Simulation summary

r²SCAN run on Ti3NbSn2N2 (P3m1, #156) finished: reflectivity for light of wavelength 450 nm = 51 %, reflectivity for light of wavelength 550 nm = 50 %, reflectivity for light of wavelength 633 nm = 54 %, reflectivity for light of wavelength 650 nm = 55 %
PBEsol run on Be2Mg2SeTe3 (P-4m2, #115) finished: mean atomic volume = 25.7 Å³/atom